First-principles data

monoclinic AgGaSeTe (Cc) was studied in DFT-r2SCAN, where its unit cell volume equals 443.0 Å³ and its number of formula units Z equals 4.
orthorhombic LiSr3Tl (Cmcm) was studied in DFT-r2SCAN, where its volume of the unit cell equals 773.2 Å³ and its number of formula units Z equals 4.
Within Stillinger-Weber (force field), monoclinic Cd4SSe2Te (Pm) is found to have a unit cell volume of 227.1 Å³, a number of atoms in the cell of 8 and a volume per atom of 28.39 Å³.
cubic Ra2LuBiO6 (Fm-3m) was studied in DFT-r2SCAN, where its volume of the conventional unit cell (40 atoms) equals 639.6 Å³.